Fe-Rh-Ir compound FeRh15Ir4 (P4/mmm)
functional: DFT-r2SCAN
Fe–Rh nearest-neighbor distance: 2.68 Å
NN Rh–Rh separation: 2.68 Å
Rh–Ir nearest-neighbor distance: 2.69 Å

ScMn6Si6 (P6/mmm)
functional: DFT-r2SCAN
NN Si–Si separation: 2.42 Å
Mn–Si nearest-neighbor distance: 2.43 Å
Sc–Si nearest-neighbor distance: 2.70 Å

plutonium silver zinc arsenide PuAgZnAs2 (P3m1)
functional: DFT-r2SCAN
Ag–As nearest-neighbor distance: 2.62 Å
Zn–As nearest-neighbor distance: 2.62 Å
Pu–As nearest-neighbor distance: 2.93 Å

C7H7AsO4 (P21/c)
functional: r2SCAN+rVV10
H–O nearest-neighbor distance: 0.98 Å
C–H nearest-neighbor distance: 1.08 Å
C–O nearest-neighbor distance: 1.23 Å
NN C–C separation: 1.39 Å
As–O nearest-neighbor distance: 1.79 Å

Mg-Ag-Au compound Mg2AgAu9 (P4/mmm)
functional: DFT-r2SCAN
Mg–Au nearest-neighbor distance: 2.87 Å
NN Au–Au separation: 2.89 Å
Ag–Au nearest-neighbor distance: 2.90 Å

Ba2PoO (P4/nmm)
functional: r2SCAN+rVV10
Ba–O nearest-neighbor distance: 2.44 Å
Ba–Po nearest-neighbor distance: 3.61 Å

C6H6BiCl4N3 (P-1)
functional: r2SCAN+rVV10
N–H nearest-neighbor distance: 1.02 Å
C–H nearest-neighbor distance: 1.08 Å
NN N–N separation: 1.31 Å
C–N nearest-neighbor distance: 1.36 Å
H–Cl nearest-neighbor distance: 2.26 Å
Bi–Cl nearest-neighbor distance: 2.53 Å

Tb2TeSe2 (Immm)
functional: r2SCAN+rVV10
Tb–Se nearest-neighbor distance: 2.84 Å
Tb–Te nearest-neighbor distance: 3.06 Å

La5CdSi2 (I4/mcm)
functional: DFT-r2SCAN
NN Si–Si separation: 2.55 Å
La–Si nearest-neighbor distance: 3.17 Å
La–Cd nearest-neighbor distance: 3.40 Å

C12H17NS (P21)
functional: r2SCAN+rVV10
H–N nearest-neighbor distance: 1.02 Å
C–H nearest-neighbor distance: 1.08 Å
NN C–C separation: 1.39 Å
C–N nearest-neighbor distance: 1.40 Å
C–S nearest-neighbor distance: 1.76 Å

thallium samarium dysprosium sulfide Tl2SmDyS4 (P2/m)
functional: r2SCAN+rVV10
Dy–S nearest-neighbor distance: 2.75 Å
Sm–S nearest-neighbor distance: 2.79 Å
Tl–S nearest-neighbor distance: 3.20 Å

platinum zinc germanide Pt12Zn3Ge (P4/mmm)
functional: DFT-r2SCAN
Pt–Zn nearest-neighbor distance: 2.74 Å
Pt–Ge nearest-neighbor distance: 2.75 Å
NN Pt–Pt separation: 2.75 Å

barium cerium manganese oxide Ba3CeMn2O9 (P-3m1)
functional: r2SCAN+U
Mn–O nearest-neighbor distance: 1.89 Å
Ce–O nearest-neighbor distance: 2.21 Å
Ba–O nearest-neighbor distance: 2.77 Å

MgZrTeO6 (P-31c)
functional: DFT-r2SCAN
Te–O nearest-neighbor distance: 1.93 Å
Zr–O nearest-neighbor distance: 2.10 Å
Mg–O nearest-neighbor distance: 2.19 Å

CaAlB3O7 (Cmme)
functional: DFT-r2SCAN
B–O nearest-neighbor distance: 1.39 Å
Al–O nearest-neighbor distance: 1.82 Å
Ca–O nearest-neighbor distance: 2.45 Å

YbRhIn5 (P4/mmm)
functional: DFT-r2SCAN
Rh–In nearest-neighbor distance: 2.75 Å
NN In–In separation: 2.98 Å
Yb–In nearest-neighbor distance: 3.22 Å